r2SCAN meta-GGA predicts that SrLi4N2 (space group I41/amd) has an in-plane electron effective mass m*ab of 0.35 m_0 and an electron m* (∥ c) of 0.26 m_0.